First-principles data

| Compound | Symmetry | Method | Electronic density of states N(E$_{F}$) with SO coupling [per eV per atom] |
|---|---|---|---|
| Ni2Te3 | R-3m | r2SCAN+rVV10 | 0.56 |